wurtzite SiGe in P63mc, #186 was studied in AFQMC, where its cohesive energy equals 4.382 eV/atom.
monoclinic Ba6IrPd in C2/m, #12 was studied in r2SCAN+rVV10, where its cohesive energy equals 3.43 eV/atom, its density equals 4.83 g/cm³ and its formation energy with spin-orbit coupling equals -0.240 eV/atom.